Simulation summary

tetragonal NaTaO₃ (P4/mbm) was studied in DFT (r2SCAN), where its magnetic moment per formula unit equals 0.00 μB.